Calculated properties

crystal  symmetry  system  functional  remark  result
RbK3Zn2As2H2  Pm  -3.6% uniaxial strain along [001], other dimensions held  PBEsol+D3(BJ)  -  calculated smallest direct gap 1.775 eV
Sc5Si3 on a diamond(111) substrate  -  -  r²SCAN with HSE06 band edges  this method failed its lab check  electron barrier 4.15 eV; hole barrier 1.15 eV
CsRb2CeF6  P21/c  -  r²SCAN+U  -  field gradient Vzz (Cs) -10.5 ×10²¹ V/m²; field gradient's asymmetry (Cs) 0.17; quadrupole coupling size (Cs) 0.872 MHz; highest NQR line (Cs) 0.186 MHz; field gradient Vzz (Rb) -3.95 ×10²¹ V/m²; field gradient's asymmetry (Rb) 0.82
SbSeCl  C2/m  nanosheet, 4-layer  rVV10  -  cleavage energy 0.4 J/m2